DFT results

DFT (PBEsol) predicts that Ag₅BiO₅ in C2/m, #12 (+1.6% equibiaxial strain in (001)) has an atomic volume of 14.3 Å^3/atom.